Simulation summary

crystal; space group; theory; result
orthorhombic Ag2 Sn1 Te3(010) surface; No. 44; r²SCAN+rVV10; work function 4.82 eV
tetragonal N2 P1 Tl1; No. 122; r2SCAN meta-GGA; net magnetic moment 0.00 μB/atom
trigonal Br6 In1 Mg1 Rb1; No. 163; HSE06 hybrid DFT; calculated band gap 4.11 eV
Sr2Sc2(B2O5)(BO3)2; P-1; r2SCAN meta-GGA; "quadrupole coupling size (Sc) 9.16 MHz; highest NQR line (Sc) 1.84 MHz"